{"compound": "Hf2S4Te2V", "space_group": "No. 12", "method": "DFT (LDA)", "spin polarization near the Fermi level [%]": 72.32, "maximum site-projected spin moment [Bohr magnetons]": 1.340}
{"compound": "Co2Cu5Ni5 intermetallic", "space_group": "No. 12", "system": "+1.5% biaxial (001) strain at constant perpendicular cell length", "method": "DFT-HSE06", "spin polarization near the Fermi level [%]": -18.27, "maximum site-projected spin moment [Bohr magnetons]": 2.246}
{"compound": "WNi7", "space_group": "Fm-3m", "system": "+0.8% uniaxial strain along [111]", "method": "DFT-PBEsol", "remark": "doubtful: the run may have ended in a false, metastable or unconverged electronic or spin state", "spin polarization near the Fermi level [%]": -7.02, "maximum site-projected spin moment [Bohr magnetons]": 0.133, "uniaxial stress σ (positive in tension) [GPa]": 3.223}
{"compound": "MnAu6Ag2 intermetallic", "space_group": "No. 12", "system": "-2.4% (100) biaxial strain", "method": "DFT-PBEsol", "remark": "doubtful", "spin polarization near the Fermi level [%]": -1.26, "energy relative to the unstrained structure [meV/atom]": 10.36}